[r2SCAN+rVV10] LaTiOS2 (Pnma): unit cell volume (Z = 4) = 360.8 Å³
[r2SCAN meta-GGA] tetragonal CoFeMn2 (P4/nmm): unit cell volume = 101.8 Å³, number of atoms in the cell = 8
[PET-OMat-S (machine-learned potential)] cubic Br2Lu (Fm-3m): unit cell volume (Z = 4) = 332.7 Å³
[DFT (PBE)] rhombohedral BaHfO6Ti2 (R32): unit cell volume (hexagonal axes) = 375.1 Å³, number of formula units Z = 3, volume per atom = 12.50 Å³
[MACE-MPA-0 (machine-learned potential)] tetragonal BiLiO8W2 (I-4): unit cell volume (24 atoms) = 320.2 Å³
[MEAM (force field)] NiTi (P-3): unit cell volume (Z = 9) = 242.9 Å³, volume per atom = 13.49 Å³
[MACE-MPA-0 (machine-learned potential)] vacancy-ordered double perovskite cesium hexachlorostannate (Fm-3m): unit cell volume = 1247 Å³, number of atoms in the cell = 36
[r2SCAN meta-GGA] MoPt4 (I4/m): unit cell volume = 151.9 Å³, number of formula units Z = 2, volume per atom = 15.19 Å³
[r2SCAN+U+rVV10] orthorhombic O6V2Zr (Pbca): unit cell volume = 936.7 Å³, number of atoms in the cell = 72
[r2SCAN meta-GGA] Lu2Sc3Cu5Ge5 (R3m): unit cell volume (hexagonal axes, 45 atoms) = 767.2 Å³
[r2SCAN meta-GGA] monoclinic GaRh6Zn5 (C2/m): unit cell volume = 319.4 Å³, number of formula units Z = 2
[DFT-LDA] cubic Laves phase Al2Lu: unit cell volume (24 atoms) = 437.9 Å³
[SevenNet-0 (machine-learned potential)] monoclinic Pb3S2Se2Sn (C2/m): unit cell volume (16 atoms) = 447.2 Å³
[rev-vdW-DF2] ZrNbTe4 (C2/m): unit cell volume (12 atoms) = 334.2 Å³
[r2SCAN meta-GGA] orthorhombic BaCaO4Th (Pmc21): unit cell volume (14 atoms) = 242.1 Å³
[EAM (force field)] trigonal TaZr (P-3m1) (remark: doubtful: it relaxed to a cell whose proportions differ from the given one's by over 8%): unit cell volume = 82.29 Å³, number of atoms in the cell = 4
[HSE06 hybrid DFT] monoclinic Cu2GeSe3TeZn (Cm): unit cell volume = 374.2 Å³, number of formula units Z = 2
[r2SCAN+rVV10] Ba5Au2O8 (I4/mmm): unit cell volume = 517.5 Å³, number of atoms in the cell = 30, volume per atom = 17.25 Å³
[HSEsol] vysotskite (palladium sulfide): unit cell volume (Z = 8) = 267.5 Å³
[r2SCAN meta-GGA] ScCuGa (C2/m): unit cell volume (12 atoms) = 196.9 Å³
[r2SCAN meta-GGA] rhombohedral AcAgBaO3 (R3m): unit cell volume (hexagonal axes, Z = 6) = 774.4 Å³
[DFT-LDA] LiPtGa2 (Fm-3m): unit cell volume (Z = 4) = 218.7 Å³, volume per atom = 13.67 Å³
[PET-OMAD-S (machine-learned potential)] cubic lead zirconate: unit cell volume = 70.94 Å³, number of atoms in the cell = 5
[DFT (PBEsol)] orthorhombic CLu3P (Cmcm): unit cell volume = 367.9 Å³, number of atoms in the cell = 20
[BLYP] MgGa3 (Pm-3m): unit cell volume (4 atoms) = 83.29 Å³, volume per atom = 20.82 Å³
[DFT (PBE)] tetragonal ordered Ga0.5Al0.5Bi (P-4m2): unit cell volume (4 atoms) = 133.9 Å³
[SCAN] orthorhombic Cd2Hg2S3Se (Pmm2): unit cell volume = 210.2 Å³, number of atoms in the cell = 8, volume per atom = 26.27 Å³
[r2SCAN+rVV10] rhombohedral Ac3HfK3S8 (R-3m): unit cell volume (hexagonal axes) = 1386 Å³, number of formula units Z = 3
[DFT (PBEsol)] cubic IrPd3 (Pm-3m): unit cell volume (Z = 1) = 57.36 Å³, volume per atom = 14.34 Å³
[r2SCAN+rVV10] Al2SiTe (P-3m1): unit cell volume (Z = 2) = 207.8 Å³, volume per atom = 25.97 Å³
[DFT (PBEsol)] anatase hafnium oxide: unit cell volume (12 atoms) = 168.1 Å³
[PET-MAD-S 1.6 (machine-learned potential)] InGa2Al3P6 (Cm): unit cell volume = 510.1 Å³, number of atoms in the cell = 24, volume per atom = 21.25 Å³